We ran DFT-HSE06 on rock-salt AmP and found that its total magnetic moment is 6.00 μB per formula unit.
When K2PdF4 [C2/m, No. 12] is calculated with r2SCAN+rVV10, the total magnetic moment is 0.00 μB per formula unit.
When Na4Ti2Ta2O11 [R-3m, No. 166] is calculated with r2SCAN+U, the total magnetic moment is 0.00 μB per formula unit.
We ran DFT-r2SCAN on ScZrAl2 [P4/mmm, No. 123] (remark: the magnetic order is undecided) and found that its total magnetic moment is 0.77 μB per formula unit.